Within r2SCAN meta-GGA, B3 magnesium selenide is found to have a Mg rms displacement ⟨u²⟩^(1/2) per Cartesian component at 0 K of 6.1 pm, a Mg rms displacement ⟨u²⟩^(1/2) per Cartesian component at 300 K of 12.8 pm, a Se rms displacement ⟨u²⟩^(1/2) per Cartesian component at 0 K of 4.7 pm and a Se rms displacement ⟨u²⟩^(1/2) per Cartesian component at 300 K of 12.0 pm. CdCu$_{2}$GeTeS$_{3}$ (space group Cm, no. 8) was studied in r2SCAN meta-GGA, where its Cd rms displacement ⟨u²⟩^(1/2) per Cartesian component at 0 K equals 4.6 pm, its Cd rms displacement ⟨u²⟩^(1/2) per Cartesian component at 300 K equals 12.6 pm, its Te rms displacement ⟨u²⟩^(1/2) per Cartesian component at 0 K equals 3.9 pm and its Te rms displacement ⟨u²⟩^(1/2) per Cartesian component at 300 K equals 10.3 pm.